Simulation summary

GGA-PBEsol predicts that Li$_{3}$YSb$_{2}$ (P-3m1) has an enthalpy of formation of -0.9 eV/atom.
r²SCAN predicts that Gd4Ga2O9 (P21/c) has an atomic volume of 14 A^3/atom.